First-principles data

SbB2N3 (No. 38) | rev-vdW-DF2 | unit cell volume 256.8 Å³ | number of formula units Z 4
BaSr3Pt4Te4 (C2/m) | MACE-MPA-0 (machine-learned potential) | cell volume (24 atoms) 662.9 Å³
NbRuIrCu (No. 47) | GGA-PBEsol | unit cell volume 55.82 Å³ | number of atoms in the cell 4
Co3AgPt2Sb6 (No. 148) | r²SCAN+rVV10 | conventional cell volume (hexagonal axes, Z = 3) 670.9 Å³
Ba2FeNiF8 (No. 8) | GGA-PBE | unit-cell volume (Z = 2) 370.1 Å³ | volume per atom 15.42 Å³
Hf6RuTeSe (No. 174) | r²SCAN-L | cell volume (Z = 1) 181.0 Å³
WMo3S3Se5 (No. 6) | GFN1-xTB (tight binding) (remark: doubtful: it relaxed to a cell whose proportions differ from the given one's by over 8%) | cell volume V (12 atoms) 226.1 Å³
cubic gallium mononitride | HSE | volume of the unit cell (Z = 4) 90.94 Å³ | volume per atom 11.37 Å³
Ta2NbRu6Pt3 (C2/m) | GGA-PBEsol | volume of the conventional unit cell (24 atoms) 348.9 Å³
Li2BaGeSe4 (No. 121) | HSE | volume of the conventional unit cell 412.8 Å³ | number of atoms in the cell 16 | volume per atom 25.80 Å³
PtAuB2 (F222) | GGA-PBEsol | volume of the unit cell 222.3 Å³ | number of atoms in the cell 16
Na2LiInBr2Cl4 (No. 1) | GGA-PBEsol | cell volume V 264.2 Å³ | number of atoms in the cell 10
LaNiO6Br (No. 149) | BLYP (remark: not the ground state; doubtful) | unit cell volume 125.7 Å³ | number of formula units Z 1
Rh2Ga2Ge (No. 164) | MACE-MPA-0 (machine-learned potential) | unit cell volume 80.32 Å³ | number of atoms in the cell 5
SnNI (No. 129) | r²SCAN+D3(BJ) | unit cell volume (Z = 2) 136.9 Å³
Bi2InSe4 (R-3m) | r²SCAN+rVV10 | unit cell volume (hexagonal axes) 581.3 Å³ | number of atoms in the cell 21 | volume per atom 27.68 Å³
Hf2Zr4Ru5Pd2Ag2 (No. 139) | r²SCAN | volume of the unit cell 514.8 Å³ | number of formula units Z 2
NbCu2Pt (No. 123) | LAK | cell volume 60.24 Å³ | number of atoms in the cell 4 | volume per atom 15.06 Å³
Hg5MgS4Te2 (No. 156) | PBEsol+D3 | cell volume 325.3 Å³ | number of atoms in the cell 12
barium metastannate (BaSnO3) (No. 148) | GGA-PBEsol | volume of the unit cell (hexagonal axes) 485.7 Å³ | number of atoms in the cell 30
NaP2BiSe6 (No. 4) | GGA-PBE | volume of the unit cell (Z = 2) 537.1 Å³ | volume per atom 26.86 Å³
ScIrO4 (P21/c) | r²SCAN+rVV10 | unit cell volume (Z = 4) 264.4 Å³ | volume per atom 11.02 Å³
U2Cu2In (P4/mbm) | GGA-PBEsol (remark: not the ground state) | cell volume V (10 atoms) 193.0 Å³
cristobalite-type phosphoryl nitride (No. 24) | r²SCAN+rVV10 | cell volume V (Z = 4) 145.7 Å³